Calculations on a hole trapped by its own lattice distortion in MgBeO2 (Pna21, orthorhombic) with r2SCAN yield a trapping energy of 0.82 eV, a level above valence band of 2.89 eV, a distortion energy of 2.07 eV and a hopping barrier of 0.20 eV.